DFT results

crystal & symmetry & case & theory & RI at 589 nm (incl. excitons) \\
\hline
magnesium gallium hafnium oxide MgGa2HfO6 & R3 & +3% uniaxial strain along [0001] & HSE06+BSE & 2.071 \\
beryllium zinc selenide BeZnSe2 & Cm & +1.6% uniaxial strain along [010] & HSE06+BSE & 2.753 \\
yttrium silver gallium sulfide YAg2GaS4 & I-4 & - & HSE06+BSE & 2.681 \\
CuPN2 & I-42d & -1.2% uniaxial strain along [001] & HSE06+BSE & 2.433 \\